Sr3Zn3Si2Ge [R32] | PBEsol+D3(BJ) | conventional cell volume (hexagonal axes, 27 atoms) 610.9 Å³
beta1-trinickel silicide | DFT-r2SCAN | volume of the conventional unit cell (4 atoms) 41.64 Å³